formula & symmetry & case & theory & remark & result \\
\hline
SnCdNaTlS$_4$ & I-4 & - & MS0 & - & hole mass (harmonic mean over directions) 1.535 m_e \\
Pb3P2Se6 & P-3 & +1% uniaxial strain along [1-100] & r2SCAN & - & hole mass (harmonic mean over directions) 0.322 m_e; energy relative to the unstrained cell 0.197 meV/atom; uniaxial stress, positive in tension 0.238 GPa \\
LuBiC3N6 & R3 & +2% biaxial strain in the (0001) plane & PBEsol & - & hole mass (harmonic mean over directions) 1.428 m_e; energy relative to the unstrained cell 2.889 meV/atom; mean in-plane stress, positive in tension 1.581 GPa \\
C$_6$H$_{12}$Te$_2$ & P-1 & - & rVV10 & - & hole mass (harmonic mean over directions) 1.798 m_e \\
La2YIn3S6 & C2/m & +2.25% biaxial strain in the (010) plane & mBJ & - & hole mass (harmonic mean over directions) 0.471 m_e \\
SnMg$_4$SiO$_8$ & I-4 & - & PBEsol & doubtful & hole mass (harmonic mean over directions) 3.450 m_e \\
ZnSn$_2$Pb$_2$Te$_5$ & P3m1 & - & LDA & - & hole mass (harmonic mean over directions) 0.275 m_e \\
SrO2 & Pnma & - & PBEsol & - & hole mass (harmonic mean over directions) 1.528 m_e \\
Hg4Se3S & Cm & - & LDA & - & hole mass (harmonic mean over directions) 0.697 m_e \\
CoLa$_2$CaSrTe$_2$O$_{12}$ & R3 & - & r2SCAN+rVV10 & doubtful & hole mass (harmonic mean over directions) 8.410 m_e \\
C$_{38}$H$_{40}$Cl$_6$N$_6$O$_2$S$_2$ & P-1 & at 0.5 GPa & r2SCAN+D3(BJ) & - & hole mass (harmonic mean over directions) 0.898 m_e \\
chalcopyrite MgGeAs$_2$ & - & +2.4% biaxial strain in the (100) plane & TASK & - & hole mass (harmonic mean over directions) 0.264 m_e \\
Al$_2$Ca$_2$S$_2$Se$_3$ & P-3m1 & - & AK13 & - & hole mass (harmonic mean over directions) 0.961 m_e \\
Sn$_2$Rb$_2$PSb & P3m1 & - & optB86b-vdW & - & hole mass (harmonic mean over directions) 0.224 m_e \\
Sr$_2$SiGeO$_6$ & Pmma & 2 + 2 superlattice & PBEsol & - & hole mass (harmonic mean over directions) 1.061 m_e; shear modulus (Hill average) 140.7 GPa; Young's modulus (Hill average) 341.5 GPa; median energy of the optical transitions 10.14 eV; Poisson's ratio (Hill average) 0.214; longitudinal speed of sound in a polycrystal 8.066 km/s \\
HgInBr & F-43m & - & LDA & - & hole mass (harmonic mean over directions) 0.226 m_e \\
BiScSe$_3$ & P-1 & on the lattice of ScBiS3 & r2SCAN & - & hole mass (harmonic mean over directions) 0.401 m_e \\
SbAsO4 & I41/a & - & r2SCAN+rVV10 & - & hole mass (harmonic mean over directions) 1.070 m_e \\
C$_3$H$_{12}$AlN & R3m & +3.6% biaxial strain in the (11-20) plane & LDA & doubtful & hole mass (harmonic mean over directions) 3.272 m_e \\
C$_4$H$_6$N$_4$O$_3$S$_2$ & P-1 & -1.5% biaxial strain in the (100) plane, other dimensions held & r2SCAN+D4 & doubtful & hole mass (harmonic mean over directions) 5.581 m_e \\
AlAuTi & F-43m & - & PBEsol+SOC & - & hole mass (harmonic mean over directions) 0.275 m_e \\
Cd$_5$OTe$_4$ & I-4m2 & - & r2SCAN & - & hole mass (harmonic mean over directions) 0.721 m_e \\
SnHg$_3$Se$_2$Br$_6$ & C2/m & - & PBEsol & - & hole mass (harmonic mean over directions) 0.779 m_e \\
RhCuCs$_2$F$_6$ & Fm-3m & - & PBEsol & - & hole mass (harmonic mean over directions) 1.175 m_e; shear modulus (Hill average) 11.16 GPa; Young's modulus (Hill average) 31.75 GPa; elastic constant C11 69.83 GPa; elastic constant C12 66.69 GPa \\